Formula; Space group; Method; Result
YbNiIn₄; Cmcm, orthorhombic; DFT (r2SCAN); "n(In 5s) per atom summed over filled states 1.0; mean energy of the filled indium 5s states measured from the Fermi level -5.70 eV; n(In 5p) per atom summed over filled states 2.0; mean energy of the filled indium 5p states measured from the Fermi level -3.25 eV"
Cu₂MgS₂; P3̄m1, trigonal; DFT (r2SCAN); "n(Cu 3d) per atom summed over filled states 9.8; VBM-referenced center of mass of the occupied Cu 3d partial DOS -2.05 eV; n(S 3p) per atom summed over filled states 5.2; VBM-referenced center of mass of the occupied S 3p partial DOS -4.29 eV"